DFT results

1. Mg2NiH4 [C2/c]: r²SCAN + SOC Seebeck coefficient S (undoped, DOS scattering, 900 K) -897 μV K⁻¹
2. VFe4Ir15 [P4/mmm]: DFT-r2SCAN volume per atom 13.8 Å³/atom
3. gallium aluminum oxide (GaAl₇O₁₂) [R3̄], mobile electrons: r²SCAN + SOC 300 K Seebeck coefficient when doped to 1e+18 carriers per cubic centimeter -383 μV K⁻¹, 300 K Seebeck coefficient when doped to 1e+19 carriers per cubic centimeter -194 μV K⁻¹, 300 K Seebeck coefficient when doped to 1e+20 carriers per cubic centimeter -59 μV K⁻¹
4. Sc-Pd-Ga compound Sc₂Pd₂Ga [C2/c]: DFT-r2SCAN hyperbolic spectral bandwidth Δ(ħω) 0.00 eV, average interband contribution to Im(ε) in the 800–2500 nm range 46
5. 6H-SiC(0001̄) contacted by Mg₂Y: r²SCAN with HSE06 band edges (remark: this method failed its lab check) n-SBH 1.34 eV, p-SBH 1.57 eV
6. iridium indium silicide (Ir₂InSi₂) [I4/mmm]: DFT-r2SCAN per-atom electron population of the occupied Si(3p) states 2.6, EF-referenced center of mass of the occupied Si 3p partial DOS -5.80 eV
7. cesium rubidium indium arsenide (Cs₂RbInAs₂) [Ibam]: r²SCAN+rVV10 energy above the convex hull 0.0 meV/atom, atomisation energy per atom 2.49 eV per atom, mass per unit volume 4.54 g/cc
8. Nb-terminated NbB₂(0001) with a Mo(110) overlayer: r²SCAN+rVV10 interlayer distance at the interface 2.40 angstrom